First-principles data

Within GFN1-xTB (tight binding), NiSi (space group F-43m) is found to have a cell volume (Z = 4) of 144.3 Å³.